We ran r2SCAN+rVV10 on MoWTe2Se2 [P3m1] and found that its 5p orbital population per Te atom (occupied states) is 4.1, its band center ε_5p − E_VBM of occupied Te states is -3.72 eV, its 4p orbital population per Se atom (occupied states) is 4.2 and its band center ε_4p − E_VBM of occupied Se states is -3.70 eV.